{"compound": "Sc5Co2RhIn2", "space_group": "P4/mbm, No. 127", "method": "DFT (r2SCAN)", "Curie Weiss temperature [K]": 248}
{"compound": "YB12/c-BN (001) metal-semiconductor junction", "method": "DFT (r2SCAN)", "interface energy [J/m²]": 2.76}
{"compound": "BaPdS2", "space_group": "Cmcm, No. 63", "system": "V_Ba, in the growth that favours it most", "method": "r2SCAN+rVV10 with HSE06 band edges", "formation energy with Fermi level at valence band top (charge 0) [eV]": 2.10, "formation energy with Fermi level at valence band top (charge -2) [eV]": 3.18}
{"compound": "K2TiF4Cl2", "space_group": "C2/m, No. 12", "method": "DFT (r2SCAN)", "remark": "doubtful", "mean electron mass [electron masses]": 9.15}
{"compound": "SrCaAuN", "space_group": "Cmcm, No. 63", "method": "hybrid DFT (HSE06)", "calculated band gap [eV]": 0.00}
{"compound": "In4Ga2Se5S", "space_group": "P3m1, No. 156", "system": "at 2 GPa", "method": "MS-B86bl", "hole mass (harmonic mean over directions) [m_e]": 0.222}
{"compound": "SrCaSi (001) deposited on rhombohedral Al2O3 (11-23), fit 4", "method": "r2SCAN+rVV10", "work of separation [J/m²]": 1.88, "shortest distance across [Å]": 2.35, "interface dipole [eV]": -0.0360}
{"compound": "IrRhCoCu", "space_group": "P3m1, No. 156", "method": "DFT (PBEsol)", "volume [Å³ per atom]": 12.7}
{"compound": "RuSbS", "space_group": "P21/c, No. 14", "system": "V_S, in the growth that favours it most", "method": "r2SCAN with HSE06 band edges", "formation energy with Fermi level at valence band top (charge -1) [eV]": 3.49, "formation energy with Fermi level at valence band top (charge -2) [eV]": 4.38}
{"compound": "Sc2Fe3Co", "space_group": "P63/mmc", "method": "DFT (r2SCAN)", "mean Bader charge (Sc) [e]": 1.43, "mean Bader charge (Fe) [e]": -0.64, "mean Bader charge (Co) [e]": -0.94}
{"compound": "KBeP3O9", "space_group": "P212121, No. 19", "method": "the Bethe-Salpeter equation (on r2SCAN's bands)", "binding energy of the lowest singlet exciton by the Bethe-Salpeter equation [eV]": 1.349, "height of the lowest singlet exciton above the lowest triplet [meV]": 206.4, "best-polarised oscillator strength of the first bright exciton [per nm³]": 0.6, "total oscillator strength of the first bright exciton [per nm³]": 0.19, "separation of the lowest singlet from the first that isn't dark [meV]": 0.000, "height of the first bright exciton above the lowest singlet [meV]": 188}
{"compound": "Li3CuU2Se6", "space_group": "P-1, No. 2", "method": "DFT (r2SCAN)", "magnetisation [T]": 0.17, "spin polarisation at Fermi level [%]": 100}